Simulation summary

We ran PBEsol+DMFT at 600 K with a fixed double counting on WRu5Si4 (R-3m, No. 166) (double counting: fixed, bands: pbesol, kelvin: 600) and found that its DMFT magnetic-ion character of the band-edge states (lesser of the two edge values, 0 if there is no gap or a broad band defines it) is 0.00 %.

When SmCr2Si2 (P4/nmm, No. 129) is calculated with r2SCAN+DMFT at 600 K with a fixed double counting (remark: 4f levels left out), the DMFT magnetic-ion character of the band-edge states (lesser of the two edge values, 0 if there is no gap or a broad band defines it) is 0.00 %.

We ran PBEsol+DMFT at 600 K with U = 7.7 eV and a fixed double counting on face-centered cubic nickel (u: 7.7, double counting: fixed, bands: pbesol, kelvin: 600) and found that its DMFT magnetic-ion character of the band-edge states (lesser of the two edge values, 0 if there is no gap or a broad band defines it) is 0.00 %.

We ran r2SCAN+DMFT at 600 K on Mn3ClF5 (Cmmm, No. 65) and found that its DMFT magnetic-ion character of the band-edge states (lesser of the two edge values, 0 if there is no gap or a broad band defines it) is 0.00 %.